Computed values

palmierite-type Ba₃Nb₂O₈ [R3̄m] by MACE-MPA-0 (machine-learned potential) -> cell volume V (hexagonal axes) 716.3 Å³, number of atoms in the cell 39
Cu₅Sn [R32] by HSE06 -> unit-cell volume (hexagonal axes) 245.0 Å³, number of atoms in the cell 18, volume per atom 13.61 Å³
TiO₂ [Fd3̄m] by LDA -> volume of the unit cell (24 atoms) 570.1 Å³
ordered HgS₀.₇₅Te₀.₂₅ [R3m] by PBEsol -> unit-cell volume (hexagonal axes) 659.6 Å³, number of atoms in the cell 24
CuBiSe2 [R-3m] by PBEsol -> unit-cell volume (hexagonal axes) 258.6 Å³, number of atoms in the cell 12, volume per atom 21.55 Å³
RbAgB₂Cl₈ [R3̄] by r2SCAN+rVV10 -> cell volume (hexagonal axes) 824.0 Å³, number of formula units Z 3
cubic Sc2O3 [Ia-3] by CHGNet 0.3.0 (machine-learned potential) -> unit cell volume (80 atoms) 973.4 Å³
Hf2N [P-3m1] by SevenNet-0 (machine-learned potential) -> cell volume V 46.31 Å³, number of atoms in the cell 3